DFT results

Within r2SCAN meta-GGA, tetragonal Rb2MgI2Cl2 (space group I4/mmm) is found to have a volume of the conventional unit cell of 557.4 Å³ and a number of formula units Z of 2.

tetragonal Sn2GeSi (space group I-42d) was studied in SevenNet-0 (machine-learned potential), where its volume of the conventional unit cell equals 459.3 Å³ and its number of formula units Z equals 4.

Within r2SCAN+rVV10, Pd2SeS3 (space group P21) is found to have a volume of the conventional unit cell of 237.7 Å³ and a number of formula units Z of 2.

monoclinic Ni5B3 (space group C2/m) was studied in r2SCAN meta-GGA, where its volume of the conventional unit cell (32 atoms) equals 273.3 Å³.

Within r2SCAN+rVV10, tetragonal Li2TiN2 (space group I-42d) is found to have a volume of the conventional unit cell of 209.6 Å³ and a number of atoms in the cell of 20.

Within SevenNet-0 (machine-learned potential), tetragonal Pb2RuSnO6 (space group P4/mmm) is found to have a volume of the conventional unit cell of 134.6 Å³ and a number of formula units Z of 1.

hexagonal LiAu3Sn4 (space group P63mc) was studied in r2SCAN meta-GGA, where its volume of the conventional unit cell (Z = 2) equals 366.7 Å³ and its volume per atom equals 22.92 Å³.

Within DFT (PBEsol), zinc-blende ScN (space group F-43m) is found to have a volume of the conventional unit cell of 113.9 Å³ and a number of atoms in the cell of 8.

Within r2SCAN meta-GGA, tetragonal Mn4Al5Sn (space group P4/nmm) is found to have a volume of the conventional unit cell of 316.4 Å³ and a number of atoms in the cell of 20.

trigonal Cu2GaAl2 (space group P3m1) was studied in MACE-MPA-0 (machine-learned potential), where its volume of the conventional unit cell equals 74.84 Å³, its number of formula units Z equals 1 and its volume per atom equals 14.97 Å³.

monoclinic RbTlLaInO4 (space group P2/m) was studied in MACE-MPA-0 (machine-learned potential), where its volume of the conventional unit cell equals 145.2 Å³, its number of formula units Z equals 1 and its volume per atom equals 18.16 Å³.

rhombohedral Sb2SeTe2 (space group R3m) was studied in rev-vdW-DF2, where its volume of the conventional unit cell (hexagonal axes) equals 460.3 Å³ and its number of formula units Z equals 3.

rhombohedral CdMnS2 (space group R3m) was studied in PET-OMat-S (machine-learned potential) (remark: not the ground state), where its volume of the conventional unit cell (hexagonal axes) equals 289.0 Å³, its number of atoms in the cell equals 12 and its volume per atom equals 24.08 Å³.

Within DFT (PBEsol), C2Si5 (space group R3m) is found to have a volume of the conventional unit cell (hexagonal axes, Z = 6) of 612.1 Å³.

Within DFT (PBEsol), orthorhombic Zr3TiPd2 (space group Amm2) is found to have a volume of the conventional unit cell (12 atoms) of 221.9 Å³ and a volume per atom of 18.49 Å³.

Within r2SCAN+rVV10, hexagonal Ce3Al (space group P63/mmc) is found to have a volume of the conventional unit cell of 206.0 Å³ and a number of formula units Z of 2.

Within HSE06 hybrid DFT, tetragonal Hf2ZrGeO8 (space group I-4) is found to have a volume of the conventional unit cell (Z = 2) of 259.8 Å³.

Within rVV10, Ni2GeO6 (space group C2/m) is found to have a volume of the conventional unit cell of 189.3 Å³ and a number of formula units Z of 2.

Within r2SCAN+rVV10, orthorhombic Cd4ZnS4Te (space group Imm2) is found to have a volume of the conventional unit cell of 509.4 Å³ and a number of formula units Z of 2.

Within DFT (PBEsol), hexagonal EuC6 (space group P63/mmc) is found to have a volume of the conventional unit cell (Z = 2) of 150.6 Å³.

rhombohedral LaRhIr2 (space group R-3m) was studied in r2SCAN meta-GGA, where its volume of the conventional unit cell (hexagonal axes) equals 660.6 Å³ and its number of atoms in the cell equals 36.

orthorhombic GeHf3C3Sn (space group Pmm2) was studied in rVV10, where its volume of the conventional unit cell equals 151.8 Å³ and its number of atoms in the cell equals 8.

trigonal Sn3Nb2SSe9 (space group P3m1) was studied in r2SCAN+rVV10, where its volume of the conventional unit cell (15 atoms) equals 364.4 Å³ and its volume per atom equals 24.29 Å³.

Within revPBE, orthorhombic NbWO4 (space group F222) is found to have a volume of the conventional unit cell (Z = 4) of 279.7 Å³.

cubic Cu2IrO4 (space group Fd-3m) was studied in r2SCAN meta-GGA, where its volume of the conventional unit cell (56 atoms) equals 603.7 Å³.

monoclinic Si2SSe3 (space group C2) was studied in PET-OMat-S (machine-learned potential), where its volume of the conventional unit cell equals 640.5 Å³, its number of formula units Z equals 4 and its volume per atom equals 26.69 Å³.

CdBeSeTe (space group P3m1) was studied in SCAN+rVV10, where its volume of the conventional unit cell equals 201.8 Å³ and its number of atoms in the cell equals 8.

Sr3Zr3Co2Ni2 (space group Cm) was studied in DFT (PBEsol), where its volume of the conventional unit cell (Z = 2) equals 456.7 Å³.

Within PBEsol+D4, tetragonal Al2NP (space group P-4m2) is found to have a volume of the conventional unit cell (Z = 2) of 115.5 Å³.

Within PET-OMat-S (machine-learned potential), orthorhombic TaCo2B4 (space group Immm) is found to have a volume of the conventional unit cell (14 atoms) of 119.1 Å³.

Within PET-OMat-S (machine-learned potential), tetragonal SrHfSb2Te2 (space group P4mm) is found to have a volume of the conventional unit cell of 174.4 Å³ and a number of atoms in the cell of 6.

monoclinic LiInAlSi2N5 (space group P21) was studied in HSE06 hybrid DFT, where its volume of the conventional unit cell equals 213.6 Å³ and its number of atoms in the cell equals 20.